compound  space group  theory  result
CdZn2Te3  Imm2  r2SCAN+rVV10  volume of the unit cell (12 atoms) 361.2 Å³; volume per atom 30.10 Å³
Hf2WAl3  R-3m, no. 166  r2SCAN+SOC  volume of the conventional unit cell (hexagonal axes, 18 atoms) 313.1 Å³; volume per atom 17.40 Å³
ScMgGa4  Immm, no. 71  DFT (r2SCAN)  cell volume V 212.3 Å³; number of formula units Z 2
GaAl5Sb5As  Cm, no. 8  DFT-PBEsol  unit cell volume (Z = 2) 670.0 Å³
BaGa2B2O7  Cmcm, no. 63  hybrid DFT (HSE06)  volume of the conventional unit cell 599.0 Å³; number of formula units Z 4
KNbS3  R3m  SevenNet-0 (machine-learned potential)  unit cell volume (hexagonal axes, 15 atoms) 371.7 Å³
BiAlPAs  P-4m2, no. 115  DFT (LDA)  unit cell volume (8 atoms) 212.1 Å³
Sr2Mg6Zn3  P-62m, no. 189  MACE-MPA-0 (machine-learned potential)  volume of the conventional unit cell 288.3 Å³; number of atoms in the cell 11; volume per atom 26.21 Å³
alpha-K2Hg3Ge2S8  -  DFT (r2SCAN)  conventional cell volume (60 atoms) 1591 Å³
In6AlP2As5  Cm, no. 8  DFT (r2SCAN)  unit-cell volume (Z = 2) 750.2 Å³
In2Ga5AlN8  Cm  PET-OMat-S+D3(BJ) (machine-learned potential)  unit-cell volume 394.7 Å³; number of formula units Z 2
HfNb2Mo  P4/mmm, no. 123  DFT (r2SCAN)  conventional cell volume (4 atoms) 73.28 Å³
KYMnO4  Pbcm, no. 57  DFT (r2SCAN)  volume of the conventional unit cell (28 atoms) 354.5 Å³
ordered CsI0.5Br0.5  R-3m, no. 166  PET-MAD-S 1.6+D3(BJ) (machine-learned potential)  volume of the unit cell (hexagonal axes) 622.3 Å³; number of atoms in the cell 12
LaInS2  R-3m, no. 166  PET-MAD-S 1.6 (machine-learned potential)  unit cell volume (hexagonal axes, Z = 3) 349.1 Å³
BaHTeI  P63mc  DFT (r2SCAN)  unit cell volume 307.6 Å³; number of formula units Z 2